First-principles data

ZrSnS3 in Pnma / DFT-PBE / unit cell volume (Z = 4) 509.6 Å³
Zn2SiSe4 in I-42d / vdW-DF-cx / unit cell volume 642.4 Å³ / number of formula units Z 4 / volume per atom 22.94 Å³
VPd6Sn in P4/mmm / DFT-r2SCAN / unit cell volume (Z = 1) 122.4 Å³
B1 ScAs / DFT (LDA) / unit cell volume 153.6 Å³ / number of atoms in the cell 8 / volume per atom 19.20 Å³
InAu₄Pd in C2/m / DFT-r2SCAN / volume of the conventional unit cell 210.6 Å³ / number of atoms in the cell 12
ZnHgCd₄Se₃Te₃ in Cm / DFT-PBEsol / unit cell volume 725.0 Å³ / number of atoms in the cell 24
Zr₃HfSe₈ in P4̄m2 / MACE-MPA-0 (machine-learned potential) / conventional cell volume (12 atoms) 291.2 Å³ / volume per atom 24.27 Å³
Li2BeZnSb2 in P-4m2 / r2SCAN+rVV10 / unit cell volume 110.6 Å³ / number of formula units Z 1
Nb₃WSe₂Te₆ in P3m1 / rVV10 / unit cell volume (Z = 1) 317.7 Å³ / volume per atom 26.48 Å³
AgPd₃Hf₂ in P4mm / DFT-HSE06 / cell volume (6 atoms) 103.8 Å³
Ti₂ZrPb₃O₉ in Cmmm / DFT-PBEsol / volume of the conventional unit cell (Z = 2) 384.8 Å³
HgZnMgCl₆ in Cm / HSE06+D3(BJ) / volume of the unit cell 406.6 Å³ / number of formula units Z 2
Al₂CuAuSe₄ in I4̄ / DFT-HSE06 / conventional cell volume 368.6 Å³ / number of formula units Z 2
IrPt₅CsTe₂S₁₀ in P2/m / r2SCAN+rVV10 / cell volume V 542.6 Å³ / number of atoms in the cell 19
LiCaAs in P6̄m2 / DFT (LDA) / unit cell volume 60.55 Å³ / number of formula units Z 1
Ga₃InZn₂O₈ in R3̄m / DFT (LDA) / unit cell volume (hexagonal axes) 449.6 Å³ / number of formula units Z 3 / volume per atom 10.71 Å³
Al₂RhCo in P4/mmm / PET-OMat-S (machine-learned potential) / unit cell volume (Z = 1) 50.35 Å³ / volume per atom 12.59 Å³
PbSnGe₂Si₁₆ in Pm / DFT-PBE / unit-cell volume 444.6 Å³ / number of formula units Z 1
SiC7 in P-43m / MEAM (force field) / unit cell volume 47.56 Å³ / number of atoms in the cell 8 / volume per atom 5.945 Å³
CuAc₂RbSeS₃ in Cmcm / DFT-r2SCAN / unit-cell volume (32 atoms) 952.3 Å³
Re₂SSe₃ in P3m1 / rev-vdW-DF2 / unit cell volume 233.3 Å³ / number of atoms in the cell 12
Hg₇Na in Fm3̄m / DFT-r2SCAN / conventional cell volume (Z = 4) 826.9 Å³
MgSnS3 in Cmc21 / rev-vdW-DF2 / cell volume V (Z = 4) 466.2 Å³ / volume per atom 23.31 Å³
AlP in Pbca / r2SCAN+rVV10 / unit cell volume (16 atoms) 341.0 Å³ / volume per atom 21.31 Å³
Sn₂SiGe₃ in Cm / DFT-PBE / unit-cell volume 324.7 Å³ / number of atoms in the cell 12 / volume per atom 27.06 Å³
Al5P4As in R3m / SevenNet-l3i5+D3(BJ) (machine-learned potential) / unit cell volume (hexagonal axes) 619.8 Å³ / number of formula units Z 3 / volume per atom 20.66 Å³
SnNi₂Zr in Fm3̄m / DFT-r2SCAN / conventional cell volume 246.0 Å³ / number of formula units Z 4 / volume per atom 15.37 Å³
Rh₂Ba₂Si₅Ge in Amm2 / DFT-PBEsol / cell volume (20 atoms) 382.2 Å³ / volume per atom 19.11 Å³
Cu₃Ag₅ in P4/mmm / DFT-r2SCAN / volume of the unit cell 120.8 Å³ / number of formula units Z 1
rhombohedral TaBiBa₂O₆ / vdW-DF-cx / unit-cell volume (hexagonal axes) 469.1 Å³ / number of formula units Z 3
SiTeS in P2₁/c / optB86b-vdW / unit cell volume 345.0 Å³ / number of formula units Z 4
ZrTiSi4 in C2/m / DFT-PBEsol / unit-cell volume 363.3 Å³ / number of formula units Z 4